According to r2SCAN+rVV10, Tl$_{3}$ScSe$_{3}$ (space group #11) has an energy above the convex hull of 5 meV per atom, a cohesive energy per atom of 3.78 eV per atom, a mass density of 7.35 g/cm^3 and a heat of formation with spin-orbit effects included of -0.960 eV per atom.

At the r2SCAN meta-GGA level, interstitial boron in Zr$_{5}$Ga$_{2}$C$_{3}$ (space group #166) shows a B–host binding energy for a single guest atom of 0.33 eV, a volume change on inserting one B atom of -4.6 Å3 and a change in total magnetic moment of the cell on adding one B atom of 0.00 μB.